Calculated properties

Formula & Space group & Case & Functional & Remark & Result \\
\hline
rhombohedral BaSrS₂ & R3̄m, no. 166 & p-type transport & r2SCAN with spin–orbit coupling & - & highest power factor normalised by the relaxation time at room temperature with a Seebeck coefficient of magnitude no less than 100 microvolts per K 14 ×10¹⁰ W/(m K² s) \\
2H-ZnSe & - & p-type transport & HSE06 with spin–orbit coupling & - & maximum power factor per unit relaxation time (PF/τ) at room temperature 5.6 ×10¹⁰ W/(m K² s); maximum power factor per unit relaxation time (PF/τ) at 600 K 16 ×10¹⁰ W/(m K² s); maximum power factor per unit relaxation time (PF/τ) at 900 K 34 ×10¹⁰ W/(m K² s) \\
hexagonal NaBaPdH₃ & P6₃/mmc, no. 194 & p-type transport & r2SCAN with spin–orbit coupling & - & maximum power factor per unit relaxation time (PF/τ) at room temperature 12 ×10¹⁰ W/(m K² s); maximum power factor per unit relaxation time (PF/τ) at 600 K 25 ×10¹⁰ W/(m K² s); maximum power factor per unit relaxation time (PF/τ) at 900 K 32 ×10¹⁰ W/(m K² s) \\
rhombohedral ScSbSe₃ & R3m, no. 160 & n-type conduction & r2SCAN with spin–orbit coupling & The undoped crystal's own electrons and holes change the coefficient by 10 μV/K or more up to 10¹⁸ per cm³ at 900 K, and the second set's often at heavier doping and lower temperature too. Those values hang on the gap, and on giving electrons and holes the same relaxation time. r2SCAN usually makes a gap too narrow. HSE06 gives these bands a gap of 0.98 eV & highest power factor normalised by the relaxation time at room temperature with a Seebeck coefficient of magnitude no less than 100 microvolts per K 3.2 ×10¹⁰ W/(m K² s) \\
tetragonal CoPdP & P4/nmm, no. 129 & n-type conduction & HSE06 with spin–orbit coupling & - & maximum power factor per unit relaxation time (PF/τ) at room temperature 1.7 ×10¹⁰ W/(m K² s); maximum power factor per unit relaxation time (PF/τ) at 600 K 8.2 ×10¹⁰ W/(m K² s); maximum power factor per unit relaxation time (PF/τ) at 900 K 15 ×10¹⁰ W/(m K² s) \\
Cu2MgSiS4 & I-42m & electrons & HSE06 with spin–orbit coupling & - & highest power factor normalised by the relaxation time at room temperature with a Seebeck coefficient of magnitude no less than 100 microvolts per K 2.1 ×10¹⁰ W/(m K² s); highest power factor normalised by the relaxation time at 600 K with a Seebeck coefficient of magnitude no less than 100 microvolts per K 42 ×10¹⁰ W/(m K² s) \\
monoclinic Tl₂C₂O₄ & P2₁/c, no. 14 & n-type conduction & r2SCAN with spin–orbit coupling & - & maximum power factor per unit relaxation time (PF/τ) at room temperature 12 ×10¹⁰ W/(m K² s); maximum power factor per unit relaxation time (PF/τ) at 600 K 24 ×10¹⁰ W/(m K² s); maximum power factor per unit relaxation time (PF/τ) at 900 K 30 ×10¹⁰ W/(m K² s) \\
tetragonal InS & I4/mmm, no. 139 & p-type transport & HSE06 with spin–orbit coupling & - & highest power factor normalised by the relaxation time at 600 K with a Seebeck coefficient of magnitude no less than 100 microvolts per K 27 ×10¹⁰ W/(m K² s) \\